Formula & Symmetry & Functional & Result \\
\hline
Ba3FeO4 & R-3c & HSE06 & max abs(m) in Fe atomic spheres 3.21 μB; max abs(m) in O atomic spheres 0.13 μB \\
monoclinic Rb$_2$VI$_4$Br$_2$ & C2/m & HSE06 & max abs(m) in V atomic spheres 1.10 μB \\
trigonal CrPaAsO$_6$ & P$\bar{3}$1c & HSE06 & max abs(m) in Cr atomic spheres 2.34 μB; max abs(m) in As atomic spheres 0.17 μB \\
orthorhombic K$_2$Mn$_3$(SO$_4$)$_3$(OH)$_2$·2H$_2$O & Cmc2$_1$ & HSE06 & max abs(m) in Mn atomic spheres 4.27 μB \\
orthorhombic Mg$_{14}$CoAlO$_{16}$ & Pmmm & HSE06 & max abs(m) in Co atomic spheres 1.81 μB \\
triclinic MgMn$_4$O$_4$F$_6$ & P1 & HSE06 & max abs(m) in Mn atomic spheres 3.31 μB \\
triclinic SrCaCo(PO$_4$)$_2$ & P$\bar{1}$ & HSE06 & max abs(m) in Co atomic spheres 2.59 μB \\
monoclinic Cs$_2$Bi(CO$_3$)$_2$ & C2/m & HSE06 & max abs(m) in Bi atomic spheres 0.18 μB \\
rhombohedral K$_2$Ta$_3$WO$_{12}$ & R$\bar{3}$m & HSE06 & max abs(m) in O atomic spheres 0.15 μB \\
monoclinic Cs$_3$TiBr$_6$ & C2/c & HSE06 & max abs(m) in Ti atomic spheres 0.88 μB \\
trigonal SrPaMoO$_6$ & P$\bar{3}$1c & HSE06 & max abs(m) in Mo atomic spheres 0.52 μB \\
rhombohedral NbMo$_2$Se$_2$S$_4$ & R3m & HSE06 & max abs(m) in Nb atomic spheres 0.51 μB \\